Simulation summary

Within DFT (r2SCAN), CaIrVO6 (C2/c) is found to have a magnetic moment of 0.0 Bohr magnetons per atom.
Within DFT (r2SCAN), CuBe2GaTe4 (I-4) is found to have a high-frequency dielectric constant ε∞ (r2SCAN) of 8.64.
Within r2SCAN + SOC, YPt2B (P6222) (remark: The undoped crystal's own electrons and holes change the coefficient by 10 μV/K or more up to 10²¹ per cm³ at 300 K, up to 10²¹ at 600 K and up to 10²¹ at 900 K, and the second set's often at heavier doping and lower temperature too. Those values, of which some even have their sign reversed, hang on the overlap, and on giving electrons and holes the same relaxation time. r2SCAN can close a real gap. HSE06 gives these bands no gap) is found to have an intrinsic carrier density at 300 K of 4.9e+20 per cm³, an intrinsic carrier density at 600 K of 5.9e+20 per cm³ and an intrinsic carrier density at 900 K of 7.2e+20 per cm³.
Within DFT (r2SCAN), GdBi₂AuO₆ (P2/m) is found to have a first moment of the normalized gadolinium partial phonon density of states of 121 cm⁻¹, a first moment of the normalized bismuth partial phonon density of states of 109 cm⁻¹, a first moment of the normalized gold partial phonon density of states of 146 cm⁻¹ and a first moment of the normalized oxygen partial phonon density of states of 389 cm⁻¹.